Simulation summary

crystal; space group; case; experiment; theory; remark; result
silver chloride; #186; -; -; DFT-PBEsol; -; wavenumber of the lowest-lying optical phonon at the Brillouin zone centre (negative if imaginary) 11.27 cm⁻¹
CaF2-type cobalt disilicide; -; pressurized to 5 GPa; -; MACE-MPA-0 (machine-learned potential); -; wavenumber of the lowest-lying optical phonon at the Brillouin zone centre (negative if imaginary) 328.2 cm⁻¹
LaBiSc2O6; P-3m1; -; -; DFT-PBE; -; wavenumber of the lowest-lying optical phonon at the Brillouin zone centre (negative if imaginary) 31.55 cm⁻¹
BaScGeH; P-6m2; -; -; DFT (r2SCAN); -; wavenumber of the lowest-lying optical phonon at the Brillouin zone centre (negative if imaginary) -203.4 cm⁻¹
Ag3Rh; P-6m2; -; -; PET-OMat-S (machine-learned potential); -; wavenumber of the lowest-lying optical phonon at the Brillouin zone centre (negative if imaginary) 46.44 cm⁻¹
CaC2-type barium peroxide; -; under biaxial strain of +2.4% in the (001) plane, other dimensions fixed; -; SevenNet-0 (machine-learned potential); -; wavenumber of the lowest-lying optical phonon at the Brillouin zone centre (negative if imaginary) 119.1 cm⁻¹
BN; F-43m; -2.4% uniaxial strain along [110]; unstrained BN (cubic, F-43m): thermal conductivity 760 W/(m K) (300 K); DFT-PBEsol; -; "wavenumber of the lowest-lying optical phonon at the Brillouin zone centre (negative if imaginary) 1048 cm⁻¹; κ_l,avg (300 K) 949.3 W/(m K); mean κ_lat of the monoisotopic crystal at T = 300 K 1966 W/(m K)"
carbon; -; two-dimensional crystal, +4.8% in-plane uniaxial strain perpendicular to the shortest lattice vector; -; DFT-PBE; -; wavenumber of the lowest-lying optical phonon at the Brillouin zone centre (negative if imaginary) 868.4 cm⁻¹
HfTiB2; P4/mmm; -; -; DFT (r2SCAN); -; wavenumber of the lowest-lying optical phonon at the Brillouin zone centre (negative if imaginary) 172.5 cm⁻¹
CaCdPF; P4/nmm; -; -; PET-MAD-S 1.6 (machine-learned potential); -; wavenumber of the lowest-lying optical phonon at the Brillouin zone centre (negative if imaginary) 53.88 cm⁻¹
A15 Nb3Ir; -; -; -; DFT-PBEsol; -; "wavenumber of the lowest-lying optical phonon at the Brillouin zone centre (negative if imaginary) 107.9 cm⁻¹; electron-phonon coupling constant λ 0.667; mean free path of electrons at 300 K 3.867 nm"
TiSiC2; P3m1; -; -; PET-MAD-S 1.6 (machine-learned potential); -; wavenumber of the lowest-lying optical phonon at the Brillouin zone centre (negative if imaginary) 236.3 cm⁻¹
NaIn2; #227; -; -; DFT (r2SCAN); -; "wavenumber of the lowest-lying optical phonon at the Brillouin zone centre (negative if imaginary) 33.32 cm⁻¹; electron-phonon coupling constant λ 1.232; mean free path of electrons at 300 K 4.278 nm"
SrZn2As2; #164; -; -; DFT-PBEsol; -; "wavenumber of the lowest-lying optical phonon at the Brillouin zone centre (negative if imaginary) 57.22 cm⁻¹; κ_l,avg (300 K) 5.093 W/(m K); phonon thermal conductivity perpendicular to the c-axis at 300 K 6.057 W/(m K); lattice thermal conductivity κ_L along c at 300 K 3.165 W/(m K); mean κ_lat of the monoisotopic crystal at T = 300 K 5.138 W/(m K)"
Nb3ZrN4; #187; -; -; SevenNet-0 (machine-learned potential); -; wavenumber of the lowest-lying optical phonon at the Brillouin zone centre (negative if imaginary) 99.60 cm⁻¹
LiGaSb; P63/mmc; -; -; PET-OMAD-S (machine-learned potential); -; wavenumber of the lowest-lying optical phonon at the Brillouin zone centre (negative if imaginary) 61.80 cm⁻¹
Zn3In2; #166; -; -; DFT-PBEsol; -; wavenumber of the lowest-lying optical phonon at the Brillouin zone centre (negative if imaginary) 43.84 cm⁻¹
ordered Na0.5Li0.5TaO3; #146; -; -; MACE-MPA-0 (machine-learned potential); -; wavenumber of the lowest-lying optical phonon at the Brillouin zone centre (negative if imaginary) 99.34 cm⁻¹
Al3NP2; #156; -; -; SevenNet-0 (machine-learned potential); -; wavenumber of the lowest-lying optical phonon at the Brillouin zone centre (negative if imaginary) 96.70 cm⁻¹
Ti3AlGe; #221; -; -; DFT-PBEsol; -; wavenumber of the lowest-lying optical phonon at the Brillouin zone centre (negative if imaginary) -121.9 cm⁻¹
alpha-aluminum fluoride; #167; -; -; DFT-PBEsol; doubtful; wavenumber of the lowest-lying optical phonon at the Brillouin zone centre (negative if imaginary) 104.3 cm⁻¹
TiWRuCu; P4mm; -; -; MACE-MPA-0 (machine-learned potential); -; wavenumber of the lowest-lying optical phonon at the Brillouin zone centre (negative if imaginary) 118.3 cm⁻¹
hafnium silicate; #113; -; HfSiO4 (phase not stated): electronic permittivity 3.8; DFT-PBE; -; "wavenumber of the lowest-lying optical phonon at the Brillouin zone centre (negative if imaginary) 92.53 cm⁻¹; mean electronic dielectric constant ε_∞ 4.313; static refractive index n(0) averaged over directions 2.077; birefringence n_∥ − n_⊥ relative to the optic axis 0.102"
ordered AlAs0.75P0.25; #215; -; -; DFT-PBEsol; -; "wavenumber of the lowest-lying optical phonon at the Brillouin zone centre (negative if imaginary) 94.34 cm⁻¹; birefringence n_∥ − n_⊥ relative to the optic axis 0.000"